Calculated properties

Task: estimate the MACE-MPA-0 (machine-learned potential) result for Ta3CoPd2Ge3 (Amm2).
Answer: formation energy -0.35 eV per atom

Q: What does r2SCAN meta-GGA give for monoclinic PdGa$_5$ (P2$_1$/m)?
A: The plasma frequency is 5.17 eV, the rms Fermi velocity is 9.07 ×10⁵ m/s, the resistivity times mean free path is 17.6 ×10⁻¹⁶ Ω m², the lowest plasma frequency is 4.34 eV, the highest plasma frequency is 5.79 eV and the resistivity times mean free path along best axis is 14.0 ×10⁻¹⁶ Ω m².

Q: What does r2SCAN+rVV10 give for triclinic C$_{22}$H$_{20}$N$_6$O$_{10}$Zn (P$\bar{1}$)?
A: The nearest neighbours (Zn–N) is 2.06 Å.

Q: What does DFT-LDA give for ZrTe (P-6m2) (+0.8% biaxial strain in the (10-10) plane)?
A: The lowest optical phonon at the zone centre (negative if imaginary) is 204.7 cm⁻¹.

Q: What does r2SCAN+rVV10 give for the GaGeTe/GaS vdW heterojunction?
A: The binding energy is 12.31 meV/Å², the spacing is 3.793 Å and the interface dipole is 0.008 eV.

Task: estimate the r2SCAN meta-GGA result for Nb3SiC (Cmcm).
Answer: unscreened plasma energy of free electrons 3.63 eV, least unscreened plasma energy over polarisations 2.83 eV, lowest plasmon 20.38 eV, sunlight absorbed by an opaque piece 42 %, daylight through a 10 nm film 21 % and width of hyperbolic range 0.00 eV

Q: What does r2SCAN meta-GGA give for orthorhombic CuAu$_2$Zn$_3$ (Cmmm)?
A: The resistivity times mean free path along worst axis is 9.26 ×10⁻¹⁶ Ω m².

Q: What does r2SCAN+rVV10 with HSE06 band edges give for antisite sulfur on the selenium sublattice in hexagonal W$_3$Se$_4$S$_2$ (P$\bar{6}$m2) (2g (0, 0, 0.4), in the defect's most favourable growth limit) (remark: The perfect crystal gains by a distortion that a defect or a carrier set off in another calculation, so it is probably unstable at 0 K, and these numbers are for the undistorted form)?
A: The formation energy with Fermi level at valence band top (charge 0) is -0.01 eV.

Q: What does HSE06 hybrid DFT give for rhombohedral Ba$_3$Lu$_4$O$_9$(0001) surface (R32) (outermost layer Lu, subsurface 3 O, from the bulk band edges)?
A: The surface ionization energy is 2.71 eV.

Task: estimate the r2SCAN meta-GGA result for tetragonal AgHg$_2$GaS$_4$ (I$\bar{4}$).
Answer: density 6.19 g/cm³, energy above competing phases 24 meV/atom and cohesive energy 2.72 eV/atom

Q: What does r2SCAN with HSE06 band edges give for antisite indium on the bismuth sublattice in monoclinic Bi$_3$In$_5$S$_{12}$ (C2/m) (on the 4i (0.45, 0, 0.29) site) (remark: further charges may be stable)?
A: The transition level above valence band (0/-2) is 1.71 eV and the transition level below conduction band (0/-2) is 0.38 eV.

Q: What does r2SCAN+rVV10 give for tetragonal SrAg$_2$Sb$_2$ (I4/mmm)?
A: The reflectance (450 nm) is 47 %, the reflectance (550 nm) is 42 %, the reflectance (633 nm) is 40 % and the reflectance (650 nm) is 40 %.

Q: What does r2SCAN meta-GGA give for Y2Sc2Si2C (I4/mmm)?
A: The elastic constant (C11) is 220 GPa, the elastic constant (C12) is 36.4 GPa, the elastic constant (C13) is 35.1 GPa, the elastic constant (C33) is 188 GPa, the elastic constant (C44) is 54.9 GPa and the elastic constant (C66) is 77.4 GPa.

Task: estimate the HSE06 hybrid DFT result for a neutral Pd vacancy in Ca2Pd3Ag (P63/mmc) (36-atom cell).
Answer: density of states within about 0.4 eV of the Fermi level 0.298 states/eV per atom

Task: estimate the DFT-LDA result for C3H10Cl2N2O4 (P-1).
Answer: mean electron effective mass 1.53 electron masses

Task: estimate the r2SCAN meta-GGA result for tetragonal MnPt$_7$Ge$_2$ (I4/mmm).
Answer: formation energy -0.46 eV per atom

Task: estimate the HSE06 hybrid DFT result for cubic ordered Mg$_{0.75}$Hg$_{0.25}$S (P$\bar{4}$3m) (uniaxial [001] strain of -0.75%).
Answer: calculated band gap 2.86 eV

Q: What does r2SCAN meta-GGA give for orthorhombic ordered YAs$_{0.2}$P$_{0.8}$ (Immm)?
A: The nearest neighbours (Y–P) is 2.83 Å and the nearest neighbours (Y–As) is 2.86 Å.

Task: estimate the r2SCAN with HSE06 band edges result for Mg on Ga's site in Sr5Ga6O14 (P21/c) (site 4e at 0.27 0.09 0.75).
Answer: transition level above valence band (0/-1) 1.38 eV and transition level below conduction band (0/-1) 3.39 eV

Task: estimate the r2SCAN meta-GGA result for monoclinic Sr$_2$AuAl (P2$_1$/m).
Answer: volume 31.7 Å³ per atom

Task: estimate the r2SCAN with HSE06 band edges result for F on O's site in Ca2SnO4 (Pbam) (site 4h at 0.14 0.81 0.5, in the growth that favours it most).
Answer: formation energy with Fermi level at valence band top (charge +1) -2.33 eV and formation energy with Fermi level at valence band top (charge -1) 6.00 eV

Task: estimate the r2SCAN+SOC result for monoclinic VSb$_2$F$_8$ (C2/c).
Answer: spin magnetisation 0.18 T

Q: What does r2SCAN+rVV10 give for a Ni(001)/SiC(10$\bar{1}$0) (4H structure) stack (remark: this method failed its lab check)?
A: The work of separation is 3.57 J/m², the work of adhesion (at most twice the metal's surface energy) is 3.57 J/m² and the contact angle is 77 degrees.
Experiment gives Ni on SiC a work of adhesion of 1.936 J/m² (ceramic, 1773 K, liquid metal, SiC hot-pressed with small B4C addition).

Q: What does r2SCAN+rVV10 give for trigonal Ni$_2$RhTe$_6$(10$\bar{1}$2) surface (P$\bar{3}$1m) (outermost layer a half-occupied layer of Te, subsurface a half-occupied layer of Te, Ni, a half-occupied layer of Te and Rh)?
A: The outer atoms move out from slab middle (Te) is -0.35 Å.

Task: estimate the r2SCAN meta-GGA result for Ni6RhPt3 (P21/m).
Answer: states at the Fermi level 1.03 per eV per atom

Task: estimate the r2SCAN meta-GGA result for tetragonal LaGa$_2$Al$_2$ (P4/nmm).
Answer: wavelength (dip in reflectance) 500 nm and reflectance (dip in reflectance) 59 %

Q: What does r2SCAN meta-GGA give for orthorhombic BaIn$_2$ (Imma)?
A: The mean Bader charge (Ba) is 1.17 e and the mean Bader charge (In) is -0.59 e.

Q: What does r2SCAN meta-GGA give for tetragonal MoCrB$_2$ (I4$_1$md)?
A: The field gradient Vzz (Mo) is -1.55 ×10²¹ V/m², the field gradient's asymmetry (Mo) is 0.63, the quadrupole coupling size (Mo) is 0.826 MHz, the highest NQR line (Mo) is 0.233 MHz, the field gradient Vzz (Cr) is 1.12 ×10²¹ V/m² and the field gradient's asymmetry (Cr) is 0.13.

Q: What does DFT (PBEsol) give for the (100) surface of MgSiO3 (C2/m)?
A: The surface ionization energy is 7.74 eV.

Task: estimate the HSE06 hybrid DFT result for BaSrMnWO6 (No. 216).
Answer: sizes of the largest moments within atomic spheres (Mn) 4.21 μB

Q: What does HSE06 hybrid DFT give for trigonal Sr$_3$AsP (P3m1)?
A: The calculated band gap is 1.20 eV.

Q: What does r2SCAN+rVV10 and r2SCAN give for rhombohedral ordered In$_{0.5}$Al$_{0.5}$Sb (R3m)?
A: The elastic constant (C11) is 91.5 GPa, the elastic constant (C12) is 33.3 GPa, the elastic constant (C13) is 28.3 GPa, the elastic constant (C33) is 98.5 GPa, the elastic constant (C44) is 23.5 GPa and the elastic constant (C14) is -7.7 GPa.